Computed values

C (space group Fd-3m) by rSCAN => unit-cell volume 44.79 Å³, number of atoms in the cell 8
MgZnS2 (space group R3m) by DFT-r2SCAN => unit-cell volume (hexagonal axes) 253.2 Å³, number of formula units Z 3